Computed values

NiCu2 (space group C2/m, #12)
functional: r2SCAN
C46: 4.6 GPa

NdMg2Ag (space group Fm-3m, #225)
functional: r2SCAN
C11: 73.6 GPa
C12: 37.7 GPa
C44: 22.3 GPa

NiGaCr4Se8 (space group F-43m, #216)
functional: r2SCAN
C11: 122 GPa
C12: 53.7 GPa
C44: 40.5 GPa

Zr2TiC2 (space group C2/m, #12)
functional: r2SCAN
C46: 4.5 GPa

CuMgP2O7 (space group P-1, #2)
functional: r2SCAN
C44: 40.4 GPa
C55: 27.0 GPa
C66: 64.3 GPa
C14: 10.4 GPa
C15: -10.0 GPa
C16: 4.4 GPa

Cs2UO2Br4 (space group P2_1/c, #14)
functional: r2SCAN+rVV10
C11: 20.3 GPa
C12: 12.2 GPa
C13: 10.8 GPa
C22: 20.7 GPa
C23: 9.2 GPa
C33: 32.0 GPa

Mg (space group Im-3m)
functional: r2SCAN
C11: 39.1 GPa
C12: 39.2 GPa
C44: 36.3 GPa

β-HfB2O5
functional: r2SCAN
C46: -10.0 GPa

ZnMnO2 (space group Pna2_1, #33)
functional: r2SCAN+U
C44: 30.0 GPa
C55: 29.9 GPa
C66: 31.8 GPa

Sr5Au2Zn (space group I4/mcm, #140)
functional: r2SCAN
C11: 43.5 GPa
C12: 19.6 GPa
C13: 20.1 GPa
C33: 37.6 GPa
C44: 13.9 GPa
C66: 14.8 GPa

La2Pt4B (space group P21/m)
functional: r2SCAN
remark: elastically unstable
C44: -4.2 GPa
C55: 31.6 GPa
C66: 15.2 GPa
C15: 4.9 GPa
C25: -11.8 GPa
C35: 10.5 GPa

CuMg30MnO32 (space group P4/mmm, #123)
functional: r2SCAN+U
C11: 273 GPa
C12: 127 GPa
C13: 96.4 GPa
C33: 318 GPa
C44: 151 GPa
C66: 147 GPa

CaTiS3 (space group P1)
functional: r2SCAN
C44: 12.4 GPa
C55: 10.6 GPa
C66: 23.2 GPa
C14: -1.5 GPa
C15: 3.5 GPa
C16: 7.6 GPa

Ba2Sc2O5 (space group C2/c)
functional: r2SCAN
C44: 40.5 GPa
C55: 46.1 GPa
C66: 38.5 GPa
C15: 16.7 GPa
C25: 9.7 GPa
C35: 18.4 GPa

CaIr2GaAs (space group P4/nmm, #129)
functional: r2SCAN
C11: 202 GPa
C12: 116 GPa
C13: 119 GPa
C33: 230 GPa
C44: 50.3 GPa
C66: 72.9 GPa

Hf2NbC3 (space group P-3m1, #164)
functional: r2SCAN
C11: 541 GPa
C12: 128 GPa
C13: 138 GPa
C33: 530 GPa
C44: 217 GPa
C14: 17.0 GPa

VSe2O6 (space group P4cc, #103)
functional: r2SCAN+U
C11: 103 GPa
C12: 16.6 GPa
C13: 23.5 GPa
C33: 41.7 GPa
C44: 24.7 GPa
C66: 37.8 GPa

CuAlTeSe (space group Cc, #9)
functional: r2SCAN
C44: 40.2 GPa
C55: 40.5 GPa
C66: 19.2 GPa
C15: -0.6 GPa
C25: -0.1 GPa
C35: -1.3 GPa

RbEr(SeO3)Cl2 (space group P2_1/c, #14)
functional: r2SCAN
C46: -2.8 GPa

Ga2V3O8 (space group C2/c, #15)
functional: r2SCAN+U
C11: 285 GPa
C12: 112 GPa
C13: 127 GPa
C22: 267 GPa
C23: 125 GPa
C33: 244 GPa

ordered La3PTe0.5S1.5 (space group C2/m, #12)
functional: r2SCAN+rVV10
C44: 78.4 GPa
C55: 34.8 GPa
C66: 30.1 GPa
C15: 23.0 GPa
C25: -11.3 GPa
C35: -9.1 GPa

Ca3Ga2 (space group C2/c, #15)
functional: r2SCAN
C44: 22.7 GPa
C55: 34.1 GPa
C66: 21.1 GPa
C15: -20.3 GPa
C25: 14.8 GPa
C35: -1.8 GPa

La2AuSi2 (space group C2/m)
functional: r2SCAN
C46: -9.8 GPa

Zr2TiSe6 (space group C2/m, #12)
functional: r2SCAN+rVV10
C11: 38.9 GPa
C12: 15.8 GPa
C13: 24.2 GPa
C22: 120 GPa
C23: 19.4 GPa
C33: 90.8 GPa